- Pd7GaAs2 (space group I4/mmm): DFT-r2SCAN plasma frequency ωp 4.42 eV, vF,rms 6.56 ×10⁵ m/s, ρλ 17.9 ×10⁻¹⁶ Ω m², minimum unscreened plasma frequency 4.26 eV, largest intraband plasma frequency 4.73 eV, best-axis ρλ 16.6 ×10⁻¹⁶ Ω m²